Simulation summary

Crystal; Space group; Method; Result
Ga15AlSn7SiO40; #6; r2SCANh; "cell volume V 743.0 Å³; number of formula units Z 1; volume per atom 11.61 Å³"
V2TaNbS8; #12; optB88-vdW; "unit cell volume 436.6 Å³; number of atoms in the cell 24"